Calculated properties

Calculations on CuUBr$_{4}$ [C2/m] with r2SCAN+rVV10 yield a unit cell volume of 735.6 Å³ and a number of formula units Z of 4.